DFT results

RhPdSn6 (C2/m) by r2SCAN -> mean Bader charge (Rh) -0.85 e, mean Bader charge (Pd) -0.75 e, mean Bader charge (Sn) 0.27 e
Cu3Ni2RhO6 (C2/m) by r2SCAN+U -> mean Bader charge (Cu) 0.65 e, mean Bader charge (Ni) 1.38 e, mean Bader charge (Rh) 1.61 e, mean Bader charge (O) -1.05 e
FrGdGeS4 (P2_12_12_1) by r2SCAN+rVV10 -> mean Bader charge (Fr) 0.85 e, mean Bader charge (Gd) 1.96 e, mean Bader charge (Ge) 1.40 e, mean Bader charge (S) -1.05 e
Pd2Pt2Au3 (C2/m) by r2SCAN -> mean Bader charge (Pd) 0.10 e, mean Bader charge (Pt) -0.10 e, mean Bader charge (Au) 0.00 e
YPtAl4 (Cmcm) by r2SCAN -> mean Bader charge (Y) 1.57 e, mean Bader charge (Pt) -4.37 e, mean Bader charge (Al) 0.70 e
TiPdZn (P-3m1) by r2SCAN -> mean Bader charge (Ti) 1.46 e, mean Bader charge (Pd) -1.33 e, mean Bader charge (Zn) -0.13 e
K2Hg3Ta2S8 (C2) by r2SCAN+rVV10 -> mean Bader charge (K) 0.85 e, mean Bader charge (Hg) 0.42 e, mean Bader charge (Ta) 2.07 e, mean Bader charge (S) -0.89 e
half-Heusler NbCoSn by r2SCAN -> mean Bader charge (Nb) 1.13 e, mean Bader charge (Co) -1.02 e, mean Bader charge (Sn) -0.12 e
C15H15I2NO4S2 (P-1) by r2SCAN+rVV10 -> mean Bader charge (C) 0.26 e, mean Bader charge (H) 0.05 e, mean Bader charge (O) -1.15 e, mean Bader charge (N) -1.08 e, mean Bader charge (S) 0.28 e, mean Bader charge (I) 0.20 e
LaCeO2Te (I4mm) by r2SCAN -> mean Bader charge (La) 2.01 e, mean Bader charge (Ce) 1.99 e, mean Bader charge (O) -1.35 e, mean Bader charge (Te) -1.31 e
CaAu9Al2 (I41/amd) by r2SCAN -> mean Bader charge (Ca) 1.54 e, mean Bader charge (Au) -0.60 e, mean Bader charge (Al) 1.91 e
La4GeSbTe2 (P2/m) by r2SCAN+rVV10 -> mean Bader charge (La) 1.57 e, mean Bader charge (Ge) -1.91 e, mean Bader charge (Sb) -1.67 e, mean Bader charge (Te) -1.35 e
Ba2Pd6SiSb (R-3m) by r2SCAN -> mean Bader charge (Ba) 1.35 e, mean Bader charge (Pd) -0.58 e, mean Bader charge (Si) 0.77 e, mean Bader charge (Sb) 0.03 e
Ba(OH)At (Pnma) by r2SCAN+rVV10 -> mean Bader charge (Ba) 1.55 e, mean Bader charge (O) -1.34 e, mean Bader charge (H) 0.53 e, mean Bader charge (At) -0.75 e
MgPd2In3 (Cmcm) by r2SCAN -> mean Bader charge (Mg) 1.57 e, mean Bader charge (Pd) -1.12 e, mean Bader charge (In) 0.22 e
Sr4MgAg (P21/m) by r2SCAN -> mean Bader charge (Sr) 1.04 e, mean Bader charge (Mg) -2.05 e, mean Bader charge (Ag) -2.10 e
CrMn6SnN2 (P4/mmm) by r2SCAN -> mean Bader charge (Cr) 0.61 e, mean Bader charge (Mn) 0.56 e, mean Bader charge (Sn) -0.67 e, mean Bader charge (N) -1.67 e
Y2Ru3IrGe4 (P-4m2) by r2SCAN -> mean Bader charge (Y) 1.80 e, mean Bader charge (Ru) -0.65 e, mean Bader charge (Ir) -1.13 e, mean Bader charge (Ge) -0.13 e
Mg14MnFeO16 (P4/mmm) by r2SCAN+U -> mean Bader charge (Mg) 1.74 e, mean Bader charge (Mn) 1.46 e, mean Bader charge (Fe) 1.39 e, mean Bader charge (O) -1.70 e
CuMnP2O7 (C2) by r2SCAN+U -> mean Bader charge (Cu) 1.30 e, mean Bader charge (Mn) 1.64 e, mean Bader charge (P) 3.90 e, mean Bader charge (O) -1.53 e
Zr3Ru2Au (P4/mmm) by r2SCAN -> mean Bader charge (Zr) 1.55 e, mean Bader charge (Ru) -1.61 e, mean Bader charge (Au) -1.42 e
filled skutterudite SmFe4P12 by r2SCAN -> mean Bader charge (Sm) 1.73 e, mean Bader charge (Fe) 0.27 e, mean Bader charge (P) -0.24 e
Sc5Zr2 (C2/c) by r2SCAN -> mean Bader charge (Sc) 0.86 e, mean Bader charge (Zr) -2.15 e
Cs2MgHgI6 (P1) by r2SCAN+rVV10 -> mean Bader charge (Cs) 0.84 e, mean Bader charge (Mg) 1.65 e, mean Bader charge (Hg) 0.42 e, mean Bader charge (I) -0.62 e
Sr2LaWO6 (P-1) by r2SCAN+U -> mean Bader charge (Sr) 1.61 e, mean Bader charge (La) 2.08 e, mean Bader charge (W) 2.85 e, mean Bader charge (O) -1.36 e
La4Zr3O12 (P-1) by r2SCAN -> mean Bader charge (La) 2.15 e, mean Bader charge (Zr) 2.64 e, mean Bader charge (O) -1.38 e
La3Rh2Pt7 (R-3m) by r2SCAN -> mean Bader charge (La) 1.61 e, mean Bader charge (Rh) -0.16 e, mean Bader charge (Pt) -0.64 e
BaIr2B2 (I4/mmm) by r2SCAN -> mean Bader charge (Ba) 1.30 e, mean Bader charge (Ir) -0.59 e, mean Bader charge (B) -0.06 e
Ba7AgSb2O2 (I4/mmm) by r2SCAN+rVV10 -> mean Bader charge (Ba) 1.24 e, mean Bader charge (Ag) -1.85 e, mean Bader charge (Sb) -1.91 e, mean Bader charge (O) -1.49 e
CaPtGeSi (Cmcm) by r2SCAN -> mean Bader charge (Ca) 1.42 e, mean Bader charge (Pt) -1.98 e, mean Bader charge (Ge) -0.55 e, mean Bader charge (Si) 1.10 e
Y3ScAg4 (P4/mmm) by r2SCAN -> mean Bader charge (Y) 1.59 e, mean Bader charge (Sc) 1.53 e, mean Bader charge (Ag) -1.57 e
GdPtP (P-6m2) by r2SCAN -> mean Bader charge (Gd) 1.75 e, mean Bader charge (Pt) -1.06 e, mean Bader charge (P) -0.69 e